Computed values

[r2SCAN meta-GGA] W2C in P-31m: highest phonon energy = 92 meV